r²SCAN run on tetragonal Co2CaP2 in I4/mmm finished: total moment μ_tot = 1.41 μB per formula unit